r2SCAN gives Ti3Ni2Au3 in P-62m, no. 189 a Ni quadrupolar coupling constant CQ (absolute value) of 16.0 MHz and a highest NQR transition frequency for Ni of 8.02 MHz. r2SCAN gives HfSb in P63/mmc, no. 194 a Sb quadrupolar coupling constant CQ (absolute value) of 25.6 MHz and a highest NQR transition frequency for Sb of 7.67 MHz.